{"formula": "MnCu6La4S10", "sg": "P-1", "case": "neutral point defect V_Mn, at the Mn-rich extreme", "xc": "r²SCAN", "energy of formation [eV]": 2.1}
{"formula": "Ti4HfC5", "sg": "R-3m", "case": "neutral point defect V_C (site 1 of 3), 40-atom host supercell, chemical potentials taken from the elemental phases", "xc": "r²SCAN", "energy of formation [eV]": 1.4}
{"formula": "ZrS3", "sg": "Cmcm", "case": "neutral point defect V_Zr, at the Zr-rich extreme", "xc": "r2SCAN+rVV10", "remark": "ends as S on Zr's site beside a vacancy of S", "energy of formation [eV]": 8.0}
{"formula": "PtTiS3Se", "sg": "Cm", "case": "neutral point defect V_Ti, 36-atom host supercell, chemical potentials taken from the elemental phases", "xc": "r2SCAN+D3(BJ)", "energy of formation [eV]": 6.4}
{"formula": "AlIn3As4", "sg": "R3m", "case": "neutral point defect V_As (site 6 of 8), 48-atom host supercell, chemical potentials taken from the elemental phases", "xc": "TM", "remark": "doubtful: it includes the strain energy of another functional's geometry", "energy of formation [eV]": 2.3}